DFT results

kesterite-type Cu2ZnSnSe4 was studied in GGA-PBEsol, where its unit cell volume (Z = 2) equals 363.6 Å³.
Within DFT-LDA, MnTe2 (space group Cmce, No. 64) is found to have a unit cell volume of 276.9 Å³ and a number of atoms in the cell of 12.
Within r²SCAN, LiPO2F2 (space group P-42_1m, No. 113) is found to have a unit cell volume of 158.6 Å³ and a number of atoms in the cell of 12.
NaGdO2 (space group R-3m, No. 166) was studied in r²SCAN, where its unit cell volume (hexagonal axes) equals 172.0 Å³, its number of atoms in the cell equals 12 and its volume per atom equals 14.33 Å³.